Task: estimate the r2SCAN+rVV10 with HSE06 band edges result for a thorium-on-copper antisite defect in orthorhombic TlCuThSe<sub>3</sub> (No. 63).
Answer: charge-state transition level (+3/+2) referenced to the VBM 0.96 eV, charge-state transition level (+3/+2) under the CBM 1.30 eV, charge-state transition level (+2/+1) referenced to the VBM 1.53 eV and charge-state transition level (+2/+1) under the CBM 0.73 eV

Q: What does DFT (r2SCAN) give for trigonal Ti<sub>3</sub>Pt<sub>2</sub>Zn(10-10) surface (No. 164)?
A: The surface energy σ is 1.92 J/m².

Q: What does DFT (r2SCAN) give for triclinic SmMoO<sub>4</sub>Br (No. 2)?
A: The modulus of rigidity (G) is 20.8 GPa, the elastic modulus is 55.5 GPa, the Poisson's ratio is 0.34, the volumetric mass density is 5.02 g cm⁻³, the bulk modulus B is 50.1 GPa and the universal elastic anisotropy index is 5.1.

Task: estimate the DFT (r2SCAN) result for orthorhombic ScBeB<sub>4</sub> (No. 55).
Answer: V<sub>zz</sub> at the Sc nucleus -0.68 ×10²¹ V/m², EFG asymmetry parameter η at the Sc site 0.02, modulus of the scandium nuclear quadrupole coupling e²Qq/h 3.60 MHz, highest nuclear quadrupole resonance frequency of scandium 0.771 MHz, V<sub>zz</sub> at the Be nucleus -0.04 ×10²¹ V/m² and EFG asymmetry parameter η at the Be site 0.61

Task: estimate the r2SCAN+rVV10 result for trigonal Rb<sub>6</sub>HgO<sub>2</sub> (No. 162).
Answer: Im ε<sub>inter</sub> at ħω = 3 eV 1.4 and Im ε<sub>inter</sub> at ħω = 5 eV 2.0

Task: estimate the DFT (r2SCAN) result for orthorhombic Ca<sub>3</sub>MgCu<sub>3</sub> (No. 63).
Answer: width of the hyperbolic region 0.00 eV and mean imaginary dielectric constant ε₂ due to interband transitions at wavelengths of 800 to 2500 nm 35

Task: estimate the hybrid DFT (HSE06) result for substitutional hydrogen on the oxygen site in non-crystalline aluminum-silicon-oxygen (25 at.% Al, 12.5 at.% Si and 62.5 at.% O) (remark: this method failed its lab check; a learned potential made the glass; HSE06 spreads holes too much in silica).
Answer: standard deviation over sites of the +1/0 transition level above the valence band edge 0.35 eV and standard deviation over sites of the 0/-1 transition level above the valence band edge 0.41 eV

Task: estimate the hybrid DFT (HSE06) result for cubic Ba<sub>2</sub>BiScO<sub>6</sub>(110) surface (No. 225) (half a layer of O termination above Ba<sub>2</sub>BiScO<sub>2</sub>, from the bulk band edges).
Answer: E<sub>vac</sub> − E<sub>CBM</sub> 3.86 eV

Q: What does r2SCAN+rVV10 give for the cubic Fe (110)/B2 VTc (110) interface?
A: The work of separation is 5.22 J/m², the minimum interfacial distance is 2.36 Å and the contact potential difference (CPD) is 0.227 eV.

Q: What does DFT (r2SCAN) give for monoclinic Ba<sub>3</sub>Au<sub>2</sub>In<sub>4</sub> (No. 12)?
A: The electronic density of states N(E<sub>F</sub>) with SO coupling is 0.63 per eV per atom.

Q: What does r2SCAN+rVV10 give for EuI2 (Pbca) (at 300 K)?
A: The κ<sub>L</sub> along a is 0.68 W/(m K), the κ<sub>lat</sub> (b axis) is 0.47 W/(m K) and the κ<sub>lat</sub> (c axis) is 0.82 W/(m K).

Task: estimate the MEAM (force field) result for tetragonal CrCo<sub>7</sub> (No. 123) (remark: without LO-TO splitting).
Answer: highest optical phonon frequency at Γ 247 cm-1

Q: What does r2SCAN+rVV10 give for orthorhombic Na<sub>2</sub>S·5H<sub>2</sub>O (No. 63)?
A: The ratio of bulk modulus to shear modulus is 2.53, the v<sub>l</sub> is 5.39 km s⁻¹, the transverse elastic wave velocity v<sub>t</sub> is 2.74 km s⁻¹, the average sound velocity is 3.07 km s⁻¹, the T<sub>Debye</sub> is 434 K and the theoretical minimum κ<sub>L</sub> is 1.4 W/(m K).

Q: What does DFT (r2SCAN) give for orthorhombic Rb<sub>2</sub>HfO<sub>3</sub> (No. 62) (temperature: 300)?
A: The κ<sub>L</sub>,c(300 K) from DFT (r2SCAN) + phonon BTE is 0.75 W/(m K).

Task: estimate the DFT (r2SCAN) result for trigonal Fe<sub>2</sub>Rh (No. 164).
Answer: plasma energy ħω_p 4.65 eV, rms Fermi velocity ⟨v_F²⟩^(1/2) 7.23 ×10⁵ m/s, ρ·λ 19.5 ×10⁻¹⁶ Ω m², lowest plasma frequency ω<sub>p</sub> 4.52 eV, highest plasma frequency ω<sub>p</sub> in any direction 4.89 eV and ρλ product along the best axis 17.0 ×10⁻¹⁶ Ω m²

Task: estimate the sX-LDA result for Cs3RbK2BiAs (P3m1) (remark: doubtful: the gap is so narrow that the bands may be crossed or inverted).
Answer: calculated direct band gap 0.243 eV

Task: estimate the DFT (r2SCAN) result for hexagonal CaAuAl (No. 189).
Answer: real part of the dielectric function at 633 nm -3.5 and imaginary relative permittivity (2nk) at 633 nm 11

Task: estimate the DFT (LDA) result for monoclinic SrNiSn (No. 12).
Answer: near-Fermi-level density of states (DOS, window half-width ≈ 0.4 eV) 0.552 states/eV per atom

Task: estimate the r2SCAN+U result for MnSeO4·H2O (C2/c).
Answer: formation energy -1.25 eV per atom

Task: estimate the r2SCAN-L result for substitutional lanthanum on the scandium site in cubic Sc<sub>4</sub>Ir<sub>7</sub>Ge<sub>6</sub> (No. 229) (1 in 8).
Answer: near-Fermi-level density of states (DOS, window half-width ≈ 0.4 eV) 0.392 states/eV per atom

Task: estimate the DFT (r2SCAN) result for In5AlN3P3 (P3m1) (+1.8% shear strain between [0001] and [1-100]).
Answer: lowest q = 0 optical phonon frequency ν<sub>opt</sub> (minus sign if imaginary) 35.57 cm-1

Q: What does r2SCAN+rVV10 give for the SiO<sub>2</sub> (101) (I-42d)/cubic Si (111) interface?
A: The minimum interfacial distance is 1.64 Å.

Task: estimate the r2SCAN+rVV10 with HSE06 band edges result for a hexagonal Li<sub>3</sub>As (10-10)/hexagonal BN (0001) heterostructure, coincidence cell 2.
Answer: valence band offset ΔE<sub>v</sub> (positive if lower in BN) 3.77 eV and conduction band offset ΔE<sub>c</sub> (positive if lower in BN) -0.669 eV

Task: estimate the DFT (r2SCAN) result for V2CSb (P63/mmc) (remark: The state that began with all its spins parallel has moments of quite other sizes, and lies 24 meV per spin above this order in r2SCAN, which is far less than in the model. So its spins don't follow the model, and none of these values can be relied on).
Answer: antiferromagnetic transition temperature 300 K, mean-field transition temperature T<sub>MF</sub> 386 K, paramagnetic Curie temperature θ<sub>p</sub> -130 K, bandwidth of the spin-wave dispersion 343 meV and spin-wave velocity along the fastest direction 76 km s⁻¹